Calculations on SnAu₃ (#59) with PET-OMAD-S (machine-learned potential) yield a volume of the unit cell (8 atoms) of 147.4 Å³.
Calculations on TaAgAl (P2/m) with DFT (r2SCAN) yield a conventional cell volume (24 atoms) of 402.7 Å³.
With DFT-PBE, we obtain for SnC₇ (#215) a unit cell volume of 65.17 Å³ and a number of atoms in the cell of 8.
With DFT (r2SCAN), we obtain for AlIrZrMg (#216) a volume of the conventional unit cell of 264.9 Å³ and a number of formula units Z of 4.
Calculations on Sn₇S₂Se₅ (#12) with vdW-DF yield a unit cell volume of 830.7 Å³, a number of atoms in the cell of 28 and a volume per atom of 29.67 Å³.
Calculations on Zn₂STe (#115) with PET-OMAD-S+D3(BJ) (machine-learned potential) yield a cell volume V of 90.41 Å³, a number of atoms in the cell of 4 and a volume per atom of 22.60 Å³.
Calculations on ZrSc₂O₅ (#36) with DFT (r2SCAN) yield a unit cell volume (32 atoms) of 432.0 Å³.
With vdW-DF2, we obtain for Ti2ZrSe4Te2 (P-3m1) a unit cell volume (9 atoms) of 256.3 Å³.
Calculations on RuRbBr₃ (#221) with r2SCAN+rVV10 yield a volume of the conventional unit cell (Z = 1) of 139.9 Å³ and a volume per atom of 27.99 Å³.
With hybrid DFT (HSE06), we obtain for Cu₃AsTe₄ (#121) a cell volume V of 427.3 Å³, a number of formula units Z of 2 and a volume per atom of 26.70 Å³.
With DFT-PBEsol, we obtain for B₄N₃P (#8) a cell volume V of 115.6 Å³ and a number of atoms in the cell of 16.
Calculations on Hf3NbCN3 (Amm2) with DFT (r2SCAN) yield a volume of the unit cell of 185.8 Å³ and a number of formula units Z of 2.
Calculations on InNdOSe₂ (#129) with DFT (r2SCAN) yield a conventional cell volume of 222.0 Å³ and a number of atoms in the cell of 10.
Calculations on AgCuHgSiS4 (I-4) with hybrid DFT (HSE06) yield a unit-cell volume (16 atoms) of 335.3 Å³ and a volume per atom of 20.96 Å³.
With DFT-PBEsol, we obtain for Ru₂La₂Na₃CsO₁₂ (#115) a volume of the unit cell of 300.0 Å³ and a number of atoms in the cell of 20.
Calculations on Al₂Pd (#225) with r2SCAN-L yield a unit cell volume of 206.4 Å³ and a number of formula units Z of 4.